{"compound": "PtAlGe", "space_group": "F-43m", "method": "r2SCAN, quasi-harmonic to first order, at constant pressure, with the electrons' part, if any", "CP (r²SCAN, T = 300 K) [J/(mol K)]": 71.4}
{"compound": "MgTi2CN2", "space_group": "P-3m1", "method": "r2SCAN, quasi-harmonic to first order, at constant pressure, with the electrons' part, if any", "CP (r²SCAN, T = 300 K) [J/(mol K)]": 109.8}
{"compound": "ThS2", "space_group": "Fm-3m", "measured": "ThS2 (Pnma): heat capacity = 70.5 J/(mol K)", "method": "r2SCAN, quasi-harmonic to first order, at constant pressure", "CP (r²SCAN, T = 300 K) [J/(mol K)]": 70.5}